Computed values

r²SCAN+rVV10 predicts that ordered AlSb$_{0.25}$As$_{0.75}$ in P$\bar{4}$3m, no. 215 has a density of 3.89 g/cm3, an energy above the convex hull of competing phases of 30 meV per atom and an E$_{coh}$ of 3.85 eV atom⁻¹.
r²SCAN+rVV10 gives the Re(0001)/Sr-ended SrSnO$_{3}$(010) interface a separation between the metal and substrate slabs of 2.43 Å.
r2SCAN meta-GGA gives F$_{11}$InTa$_{2}$ in Ibam, no. 72 a mean Bader atomic volume of indium of 29.4 Å³, a mean Bader atomic volume of tantalum of 8.8 Å³ and a mean Bader atomic volume of fluorine of 15.1 Å³.
r2SCAN meta-GGA gives 19H-SiC in P3m1 (remark: signs depend on the cell's orientation) an ionic Pockels coefficient r51 of -0.25 pm/V, an ionic Pockels coefficient r13 of -0.28 pm/V and an ionic Pockels coefficient r22 of 0.05 pm/V.
r²SCAN+SOC gives conduction-band electrons in HfMgO$_{6}$Sc$_{2}$ in R3, no. 146 a highest power factor normalised by the relaxation time at 300 K of 33 ×10¹⁰ W/(m K² s), a highest power factor normalised by the relaxation time at 600 K of 50 ×10¹⁰ W/(m K² s) and a highest power factor normalised by the relaxation time at 900 K of 56 ×10¹⁰ W/(m K² s).
GGA-PBEsol predicts that ordered Hg$_{0.5}$Cd$_{0.5}$Se$_{0.5}$Te$_{0.25}$S$_{0.25}$ in P1, no. 1 has an enthalpy of formation of -0.3 eV atom⁻¹.
r²SCAN+rVV10 gives KH$_{7}$C$_{3}$O$_{3}$ in C2/m, no. 12 a ΔE$_{hull}$ of 167 meV per atom, an E$_{coh}$ of 4.19 eV atom⁻¹ and a density of 1.81 g/cm3.
r²SCAN+rVV10 gives Bi$_{2}$S$_{5}$Sn$_{2}$ in P$\bar{3}$m1, no. 164 a per-atom electron population of the occupied Bi(6s) states of 2.0, a barycentre of the filled part of the Bi 6s band referenced to the valence band edge E$_{v}$ of -10.68 eV, a per-atom electron population of the occupied Bi(6p) states of 2.2, a per-atom electron population of the occupied Sn(5s) states of 1.9, a barycentre of the filled part of the Sn 5s band referenced to the valence band edge E$_{v}$ of -5.63 eV and a per-atom electron population of the occupied Sn(5p) states of 1.6.
r²SCAN+SOC predicts that electrons in Sr4Nb2O9 in P63/m has a Seebeck coefficient S at T = 300 K and doping concentration 1e+18 cm⁻³ of -612 μV/K, a Seebeck coefficient S at T = 300 K and doping concentration 1e+19 cm⁻³ of -415 μV/K, a Seebeck coefficient S at T = 300 K and doping concentration 1e+20 cm⁻³ of -230 μV/K and a Seebeck coefficient S at T = 300 K and doping concentration 1e+21 cm⁻³ of -107 μV/K.
LAK gives Au$_{3}$Cu in Pmmn, no. 59 a near-Fermi-level density of states (DOS, window half-width ≈ 0.2 eV) of 0.268 states/eV per atom.
r2SCAN meta-GGA gives ordered Hf$_{0.5}$Zr$_{0.5}$Si in Pmn2$_{1}$, no. 31 a reflectivity for light of wavelength 450 nm of 43 %, a reflectivity for light of wavelength 550 nm of 48 %, a reflectivity for light of wavelength 633 nm of 53 % and a reflectivity for light of wavelength 650 nm of 53 %.
r²SCAN+rVV10 gives K$_{4}$S$_{4}$V in P4$_{2}$/nmc, no. 137 a magnetic moment at the V site of 0.88 μB.
r2SCAN meta-GGA predicts that Ag3AsS4 in Pmn21 has a barycentre of the filled part of the S 3p band referenced to the valence band edge E$_{v}$ of -3.18 eV.
r²SCAN+rVV10 gives InNbMoO7 in P21/m a K$_{0}$ of 91 GPa.
r2SCAN meta-GGA predicts that CuGdZn$_{2}$ in Cmcm, no. 63 has a net magnetization of 1.9 μ_B/atom.
r2SCAN meta-GGA gives K$_{2}$O$_{6}$TcU in Fm$\bar{3}$m, no. 225 a volume per atom of 14 Å³ per atom.